Compound & Symmetry & Case & Method & Remark & Result \\
\hline
C22H36F8I2N2O2 & P-1 & - & r2SCAN+rVV10 & - & size of the N NMR quadrupolar coupling C_Q 3.36 MHz; highest NQR transition frequency for N 3.15 MHz; iodine electric field gradient (V_zz) 125 ×10²¹ V/m²; η_Q(I) 0.02; size of the I NMR quadrupolar coupling C_Q 2082 MHz; highest NQR transition frequency for I 624 MHz \\
Be5H2Se4 & I-4 & - & DFT (r2SCAN) & - & E_f -0.61 eV/atom \\
skutterudite CoAs3 & Im-3, no. 204 & - & r2SCAN + spin-orbit coupling & The undoped crystal's own electrons and holes change the coefficient by 10 μV/K or more up to 10¹⁹ per cm³ at 600 K and up to 10¹⁹ at 900 K, and the second set's often at heavier doping and lower temperature too. Those values hang on the gap, and on giving electrons and holes the same relaxation time. r2SCAN usually makes a gap too narrow. HSE06 gives these bands a gap of 0.58 eV & S_undoped(300 K) 193 μV K⁻¹; S_undoped(600 K) 99 μV K⁻¹; S_undoped(900 K) 76 μV K⁻¹ \\
Ta2MoRh & P4/mmm, no. 123 & - & DFT (r2SCAN) & - & atomic volume 16.3 A^3/atom \\
HfMoP & P-62m, no. 189 & - & DFT (r2SCAN) & - & slope of ω(P) for the highest-energy phonon 3.4 cm-1/GPa; Gruneisen parameter of the highest phonon mode 1.80; minimum mode Grüneisen parameter for frequencies at or above 50 cm-1 1.26; incompressibility 215 GPa \\
VPd3 & Pm-3m & (111) surface, 8.9 Å film & BEEF-vdW & - & calculated bandgap energy 0.00 eV \\
trigonal Se & - & - & HSE06+D3 & - & lowest optical phonon frequency at Γ (imaginary shown as negative) 86.86 cm-1 \\
RbNaCd2P2 & P4mm & - & DFT (PBEsol) & - & lowest optical phonon frequency at Γ (imaginary shown as negative) 70.46 cm-1 \\
BaZrO3 & R-3c, no. 167 & La dopant on a Ba site & r2SCAN with HSE06 band edges & further charges may be stable & number of unpaired spins in charge state +1 0.00; number of unpaired spins in charge state 0 1 \\
AgScTe2 & P-3m1, no. 164 & mobile holes (h⁺) & r2SCAN + spin-orbit coupling & The undoped crystal's own electrons and holes change the coefficient by 10 μV/K or more up to 10¹⁸ per cm³ at 300 K, up to 10¹⁹ at 600 K and up to 10²⁰ at 900 K, and the second set's often at heavier doping and lower temperature too. Those values hang on the gap, and on giving electrons and holes the same relaxation time. r2SCAN usually makes a gap too narrow. HSE06 gives these bands a gap of 0.52 eV & largest ratio of power factor to scattering time at 300 K with a thermopower of at least 100 μV/K in magnitude 2.0 ×10¹⁰ W/(m K² s) \\
Na2Cu2Si4O11 & P-1 & at 600 K & DFT (r2SCAN) & - & median mean free path Λ of thermal energy carriers 2.3 nm; median group speed of heat-conducting phonon modes 2.8 km s⁻¹; median relaxation time of heat-carrying phonons 0.76 ps \\
Ba2Au3In4Sn & P-4m2, no. 115 & - & DFT (r2SCAN) & - & DOS at the Fermi level (SOC included) 0.48 per eV per atom \\
Ba4Mo2TcO12 & R-3m, no. 166 & - & r2SCAN+U & - & E(lowest collinear) − E(spin spiral) 0.9 meV per magnetic atom; spin-spiral period length 2π/q 18 angstrom; angular deviation δθ from collinearity for the nearest twisted spin pair in the magnetic spiral 60 °; spin-spiral rotation angle per unit length 205 ° per nm \\
Mg2Pt5Au & Pbam, no. 55 & neutral Pt-site vacancy (site 2 of 3), 32-atom cell, from the pure elements & DFT (r2SCAN) & - & E_f 1.49 eV \\
RaThSb2 & R-3m & - & r2SCAN+rVV10 & - & radium electric field gradient (V_zz) -10.5 ×10²¹ V/m²; η_Q(Ra) 0.00; thorium electric field gradient (V_zz) 2.59 ×10²¹ V/m²; η_Q(Th) 0.00; size of the Th NMR quadrupolar coupling C_Q 195 MHz; highest NQR transition frequency for Th 58.4 MHz \\
Pb2HgSnSe4 & P2/m, no. 10 & - & HISS & - & atomic volume 27.0 A^3/atom \\
Li5NbO5 & C2/m, no. 12 & - & DFT (r2SCAN) & - & bulk modulus 108 GPa \\
CsSb2F7 & C2/c & - & DFT (r2SCAN) & - & calculated smallest direct band-gap energy E_g,dir 4.89 eV \\
Ca2MgGaN & P4/mmm, no. 123 & - & DFT (r2SCAN) & - & size of the Mg NMR quadrupolar coupling C_Q 24.8 MHz; highest NQR transition frequency for Mg 7.45 MHz; nitrogen electric field gradient (V_zz) 2.50 ×10²¹ V/m²; η_Q(N) 0.00; size of the N NMR quadrupolar coupling C_Q 1.23 MHz \\
HfSi2 & C2/c, no. 15 & Ga dopant on a Hf site, 1 in 10 & DFT-LDA & doubtful: it includes the strain energy of another functional's geometry & substitutional energy 4.27 eV \\
Tm3B5O12 & Pmna, no. 53 & B-site vacancy, site 8i at 0.2 0.47 0.15, in the growth that favours it most & r2SCAN with HSE06 band edges & - & formation energy at the VBM for charge state -3 11.44 eV \\
Na3PdCr2Se6 & C2/m, no. 12 & - & r2SCAN shifted to the HSE06 gap & - & calculated energy difference ΔE (absorption onset minus band gap) 0.15 eV; direct absorption edge (α = 10 μm⁻¹) 1.03 eV; α_direct at λ = 589 nm 23 per μm; ideal solar conversion efficiency of a 0.5 micron thick PV cell without phonon-assisted absorption 18.2 % \\
Pa7Tl & Fm-3m, no. 225 & - & DFT (r2SCAN) & - & intraband plasma frequency 4.35 eV; rms Fermi velocity ⟨v_F²⟩^(1/2) 3.25 ×10⁵ m/s; product of resistivity and mean free path 9.45 ×10⁻¹⁶ Ω m² \\
MgHg3Te4 & P-43m, no. 215 & Li dopant on a Hg site, in the growth that favours it most & r2SCAN+rVV10 with HSE06 band edges & - & formation energy at the VBM for charge state +1 1.14 eV; formation energy at the VBM for charge state 0 0.76 eV; formation energy at the VBM for charge state -1 0.78 eV \\
SrZn2N2 & P-3m1, no. 164 & - & r2SCAN + spin-orbit coupling & The undoped crystal's own electrons and holes change the coefficient by 10 μV/K or more up to 10¹⁸ per cm³ at 900 K, and the second set's often at heavier doping and lower temperature too. Those values hang on the gap, and on giving electrons and holes the same relaxation time. r2SCAN usually makes a gap too narrow. HSE06 gives these bands a gap of 1.65 eV & Seebeck coefficient S (undoped, DOS scattering, 600 K) -770 μV K⁻¹; Seebeck coefficient S (undoped, DOS scattering, 900 K) -504 μV K⁻¹ \\
Nb6MoPt & I4/mmm, no. 139 & - & DFT (r2SCAN) & - & imaginary part of the interband dielectric function at 3 eV 18; imaginary part of the interband dielectric function at 5 eV 16 \\
BaVMnP2 & I-4m2, no. 119 & -2.25% biaxial strain in the (001) plane & PBEsol+DMFT & - & max. long-lived d moment (PM state) 1.421 μB; maximum equal-time d-shell moment 2.365 μB; QP mass enhancement 2.752 \\
Mg2CuGa & Cmcm & - & DFT (r2SCAN) & - & intraband plasma frequency 5.80 eV; rms Fermi velocity ⟨v_F²⟩^(1/2) 8.56 ×10⁵ m/s; product of resistivity and mean free path 13.5 ×10⁻¹⁶ Ω m²; lowest free-carrier plasma energy 3.43 eV; maximum plasma frequency 7.04 eV; resistivity–mean free path product along the best axis 9.20 ×10⁻¹⁶ Ω m² \\
Sr2CdCl6 & P21/c, no. 14 & - & r2SCAN+rVV10 & - & Bader partial charge averaged over Sr sites 1.65 e; Bader partial charge averaged over Cd sites 1.18 e; Bader partial charge averaged over Cl sites -0.75 e \\
Na2Cu2TeO6 & C2/m, no. 12 & - & r2SCAN+U & - & magnetic moment 0.00 μ_B/atom \\
Bi2Te3-type In2Te3 & R-3m & - & r2SCAN+rVV10 & - & Bader partial charge averaged over In sites 0.85 e; Bader partial charge averaged over Te sites -0.57 e \\
LiAcNpO5 & C2/c & - & DFT (r2SCAN) & - & magnetic moment 0.00 μ_B/atom \\